DFT results

compound, space group, case, functional, remark, result
YbMnO3, P63cm, -, r²SCAN+U, -, "sizes of spin moments (with spin-orbit coupling, Yb) 0.86 μB; sizes of spin moments (with spin-orbit coupling, Mn) 3.25 μB; net spin moment (with spin-orbit coupling) 2.25 μB per formula unit"
Ti3RhN, "Cmcm, orthorhombic", "Rh_Ti + Ti_Rh antisite pair, charge: 0", r2SCAN, -, energy to exchange two nearby atoms 3.18 eV
MgTi3O6, -, "(11-20)-cut slab, ca. 8 Å thick, in the ordered crystal's own setting, outermost O sites occupied by Se", HSE06, -, electron affinity 4.68 eV
LaSc3S6, "P21/m, monoclinic", conduction electrons, HSE06+SOC, -, highest power factor over relaxation time (300 K) 3.8 ×10¹⁰ W/(m K² s); highest power factor over relaxation time (600 K) 9.4 ×10¹⁰ W/(m K² s); highest power factor over relaxation time (900 K) 14 ×10¹⁰ W/(m K² s)
Bi2Sn4Se7, "C2/m, monoclinic", -, HSE06+SOC, -, undoped carriers of each sign (300 K) 2.8e+19 per cm³; undoped carriers of each sign (600 K) 9.2e+19 per cm³; undoped carriers of each sign (900 K) 1.8e+20 per cm³
CrVO4-type indium(III) phosphate, -, -, r²SCAN shifted to the HSE06 gap, -, onset of direct absorption at 1 per μm 6.20 eV; calculated onset above band gap 1.74 eV; onset of direct absorption at 10 per μm 6.98 eV; direct absorption at 589 nm 0.00 per μm; efficiency of an ideal solar cell 0.5 μm thick by direct absorption 0.0 %
Ba2VCl6, P21/c, -, r²SCAN+U+rVV10 shifted to the HSE06 gap, -, refractive index at 589 nm (at 25° from a) 1.79; refractive index at 589 nm (along b) 1.82; refractive index at 589 nm (at 58° from c) 1.82
PbAt2, "R-3m, rhombohedral", "nanosheet, 1 layer thick", TASK, -, surface ionization energy 6.23 eV
CuZn2AlS4, "I-42m, tetragonal", self-localized electron, r2SCAN, no self-trapped carrier was found, trapping energy 0.00 eV
V6AlP, "Pm-3, cubic", -, r2SCAN, -, colour CIELAB (L*) 81; colour CIELAB (a*) 2; colour CIELAB (b*) 0.00; colour CIELAB (C*) 2
Zr2Ti2TeSe4S3, "Pm, monoclinic", -, r²SCAN+D3(BJ), -, density 4.811 g/cm³; mean distance to the nearest neighbour 2.533 Å; lattice constant a 6.318 Å; lattice constant b 3.642 Å; lattice constant c 12.27 Å; β of the conventional cell 90.02 °
MgNb2O6, Pbcn, (310) surface, r2SCAN, -, surface energy 1.20 J/m2
AgIrF6, "I-4m2, tetragonal", -, r²SCAN+SOC, "may be wrong, to judge by measurements", magnetic anisotropy constant -157 MJ/m³; magnetic anisotropy energy -120 meV per magnetic atom
ZnC4H4Se2S2, "C2, monoclinic", -, r2SCAN, -, mean electronic relative permittivity 3.788; long-wavelength refractive index (mean over directions) 1.946
La(111)/Nb2O5(100), -, -, r²SCAN+rVV10, -, spacing 0.80 Å
Cu2MgGeTe4, "I-42m, tetragonal", conduction electrons, HSE06+SOC, -, Seebeck coefficient at 600 K (doping 1e+18 per cm³) -514 μV/K; Seebeck coefficient at 600 K (doping 1e+19 per cm³) -320 μV/K; Seebeck coefficient at 600 K (doping 1e+20 per cm³) -150 μV/K; Seebeck coefficient at 600 K (doping 1e+21 per cm³) -64 μV/K